Calculated properties

According to r2SCAN, ZnCuCa2 [P4/mmm] has an unscreened free-electron (Drude) plasma energy of 6.09 eV, a lowest of the three principal unscreened plasma energies of 5.88 eV, a position of the lowest plasmon resonance of 11.26 eV, a plasmonic quality factor −ε1/ε2 at 633 nm of 0.58, a solar absorptance of an opaque sample of 30 % and a visible light transmittance of a 10 nm film of 50 %.

According to r2SCAN, Sn2InMg2 [P4/mbm] has an unscreened free-electron (Drude) plasma energy of 6.43 eV, a lowest of the three principal unscreened plasma energies of 4.77 eV, a position of the lowest plasmon resonance of 12.43 eV, a plasmonic quality factor −ε1/ε2 at 633 nm of 0.58, a solar absorptance of an opaque sample of 24 % and a visible light transmittance of a 10 nm film of 13 %.

At the r2SCAN level, PtIrGe [F-43m] shows an unscreened free-electron (Drude) plasma energy of 7.28 eV, a position of the lowest plasmon resonance of 22.15 eV, a plasmonic quality factor −ε1/ε2 at 633 nm of 0.25, a solar absorptance of an opaque sample of 35 %, a visible light transmittance of a 10 nm film of 24 % and an average interband ε₂ between 800 and 2500 nm of 17.

According to r2SCAN, AuCu3Pt [C2/c] has an unscreened free-electron (Drude) plasma energy of 6.35 eV, a lowest of the three principal unscreened plasma energies of 6.15 eV, a plasmonic quality factor −ε1/ε2 at 633 nm of 0.53, a solar absorptance of an opaque sample of 32 %, a visible light transmittance of a 10 nm film of 27 % and a width of the photon-energy range with hyperbolic dispersion of 0.00 eV.

According to r2SCAN, Tl2Au [I4/mcm] has an unscreened free-electron (Drude) plasma energy of 5.26 eV, a lowest of the three principal unscreened plasma energies of 4.60 eV, a position of the lowest plasmon resonance of 9.99 eV, a plasmonic quality factor −ε1/ε2 at 633 nm of 0.51, a solar absorptance of an opaque sample of 29 % and a visible light transmittance of a 10 nm film of 20 %.

At the r2SCAN level, Fe2Ti4O [Fd-3m] shows an unscreened free-electron (Drude) plasma energy of 1.46 eV, a position of the lowest plasmon resonance of 14.95 eV, a solar absorptance of an opaque sample of 43 %, a visible light transmittance of a 10 nm film of 21 % and an average interband ε₂ between 800 and 2500 nm of 44.

At the r2SCAN level, Nb4CoNi [P4/mcc] shows an unscreened free-electron (Drude) plasma energy of 3.36 eV, a position of the lowest plasmon resonance of 10.00 eV, a plasmonic quality factor −ε1/ε2 at 633 nm of 0.16, a solar absorptance of an opaque sample of 35 %, a visible light transmittance of a 10 nm film of 16 % and a width of the photon-energy range with hyperbolic dispersion of 0.00 eV.

According to r2SCAN, Sn2RhTi6 [P-62m] has an unscreened free-electron (Drude) plasma energy of 3.50 eV, a lowest of the three principal unscreened plasma energies of 1.55 eV, a position of the lowest plasmon resonance of 15.88 eV, a plasmonic quality factor −ε1/ε2 at 633 nm of 0.01, a solar absorptance of an opaque sample of 44 % and a visible light transmittance of a 10 nm film of 27 %.

According to r2SCAN, Ga2Au5Ge2 [C2/m] has an unscreened free-electron (Drude) plasma energy of 5.57 eV, a lowest of the three principal unscreened plasma energies of 4.93 eV, a position of the lowest plasmon resonance of 11.73 eV, a plasmonic quality factor −ε1/ε2 at 633 nm of 0.87, a solar absorptance of an opaque sample of 26 % and a visible light transmittance of a 10 nm film of 21 %.

According to r2SCAN, Ca2Rh3Si [P63/mmc] has an unscreened free-electron (Drude) plasma energy of 3.81 eV, a lowest of the three principal unscreened plasma energies of 3.08 eV, a position of the lowest plasmon resonance of 11.57 eV, a plasmonic quality factor −ε1/ε2 at 633 nm of 0.15, a solar absorptance of an opaque sample of 39 % and a visible light transmittance of a 10 nm film of 23 %.

According to r2SCAN, W4V3Nb [P4/mmm] has an unscreened free-electron (Drude) plasma energy of 7.40 eV, a position of the lowest plasmon resonance of 15.33 eV, a plasmonic quality factor −ε1/ε2 at 633 nm of 0.03, a solar absorptance of an opaque sample of 34 %, a visible light transmittance of a 10 nm film of 18 % and a width of the photon-energy range with hyperbolic dispersion of 0.00 eV.

At the r2SCAN level, Ni2Mg2Ca [I4/mmm] shows an unscreened free-electron (Drude) plasma energy of 4.59 eV, a lowest of the three principal unscreened plasma energies of 4.14 eV, a position of the lowest plasmon resonance of 10.23 eV, a plasmonic quality factor −ε1/ε2 at 633 nm of 0.42, a solar absorptance of an opaque sample of 34 % and a visible light transmittance of a 10 nm film of 24 %.

At the r2SCAN level, In2Pd3Se2 [R-3m] shows an unscreened free-electron (Drude) plasma energy of 2.90 eV, a lowest of the three principal unscreened plasma energies of 2.79 eV, a position of the lowest plasmon resonance of 12.60 eV, a solar absorptance of an opaque sample of 49 %, a visible light transmittance of a 10 nm film of 34 % and a width of the photon-energy range with hyperbolic dispersion of 0.00 eV.

At the r2SCAN level, Zr5Ge4 [P63/mcm] shows an unscreened free-electron (Drude) plasma energy of 3.06 eV, a lowest of the three principal unscreened plasma energies of 2.40 eV, a position of the lowest plasmon resonance of 17.48 eV, a solar absorptance of an opaque sample of 48 %, a visible light transmittance of a 10 nm film of 23 % and a width of the photon-energy range with hyperbolic dispersion of 0.00 eV.

According to r2SCAN, ErCuSn [P63/mmc] has an unscreened free-electron (Drude) plasma energy of 3.38 eV, a lowest of the three principal unscreened plasma energies of 2.36 eV, a position of the lowest plasmon resonance of 14.11 eV, a plasmonic quality factor −ε1/ε2 at 633 nm of 0.35, a solar absorptance of an opaque sample of 46 % and a visible light transmittance of a 10 nm film of 37 %.

At the r2SCAN level, Cu4MgNd [F-43m] shows an unscreened free-electron (Drude) plasma energy of 4.39 eV, a position of the lowest plasmon resonance of 12.47 eV, a plasmonic quality factor −ε1/ε2 at 633 nm of 0.57, a solar absorptance of an opaque sample of 36 %, a visible light transmittance of a 10 nm film of 29 % and an average interband ε₂ between 800 and 2500 nm of 49.

At the r2SCAN level, Sn2PtBa [R-3m] shows an unscreened free-electron (Drude) plasma energy of 4.20 eV, a lowest of the three principal unscreened plasma energies of 2.93 eV, a position of the lowest plasmon resonance of 11.41 eV, a solar absorptance of an opaque sample of 53 %, a visible light transmittance of a 10 nm film of 45 % and a width of the photon-energy range with hyperbolic dispersion of 0.00 eV.

At the r2SCAN level, Pd3As2 [Ibam] shows an unscreened free-electron (Drude) plasma energy of 4.57 eV, a lowest of the three principal unscreened plasma energies of 4.12 eV, a position of the lowest plasmon resonance of 16.97 eV, a plasmonic quality factor −ε1/ε2 at 633 nm of 0.21, a solar absorptance of an opaque sample of 37 % and a visible light transmittance of a 10 nm film of 22 %.

According to r2SCAN+rVV10, Ca2InSbAs [P21/m] has an unscreened free-electron (Drude) plasma energy of 4.07 eV, a lowest of the three principal unscreened plasma energies of 0.65 eV, a position of the lowest plasmon resonance of 13.04 eV, a solar absorptance of an opaque sample of 49 % and a width of the photon-energy range with hyperbolic dispersion of 0.67 eV.

At the r2SCAN level, CoLaGe3 [I4mm] shows an unscreened free-electron (Drude) plasma energy of 3.50 eV, a lowest of the three principal unscreened plasma energies of 3.42 eV, a position of the lowest plasmon resonance of 15.71 eV, a solar absorptance of an opaque sample of 44 %, a visible light transmittance of a 10 nm film of 18 % and a width of the photon-energy range with hyperbolic dispersion of 0.00 eV.

At the r2SCAN level, Mo3Ta5 [P2/m] shows an unscreened free-electron (Drude) plasma energy of 5.86 eV, a lowest of the three principal unscreened plasma energies of 5.29 eV, a position of the lowest plasmon resonance of 14.79 eV, a plasmonic quality factor −ε1/ε2 at 633 nm of 0.02, a solar absorptance of an opaque sample of 36 % and a visible light transmittance of a 10 nm film of 20 %.

According to r2SCAN, In6AgSr2 [P-3m1] has an unscreened free-electron (Drude) plasma energy of 4.93 eV, a lowest of the three principal unscreened plasma energies of 4.20 eV, a position of the lowest plasmon resonance of 10.86 eV, a plasmonic quality factor −ε1/ε2 at 633 nm of 0.86, a solar absorptance of an opaque sample of 29 % and a visible light transmittance of a 10 nm film of 29 %.

At the r2SCAN level, Sn4Ni3MgSr2 [P-4m2] shows an unscreened free-electron (Drude) plasma energy of 4.31 eV, a lowest of the three principal unscreened plasma energies of 3.39 eV, a position of the lowest plasmon resonance of 12.90 eV, a plasmonic quality factor −ε1/ε2 at 633 nm of 0.37, a solar absorptance of an opaque sample of 42 % and a visible light transmittance of a 10 nm film of 43 %.

At the r2SCAN level, InVSc2N [P4/mmm] shows an unscreened free-electron (Drude) plasma energy of 2.43 eV, a position of the lowest plasmon resonance of 14.23 eV, a solar absorptance of an opaque sample of 53 %, a visible light transmittance of a 10 nm film of 22 %, a width of the photon-energy range with hyperbolic dispersion of 0.00 eV and an average interband ε₂ between 800 and 2500 nm of 19.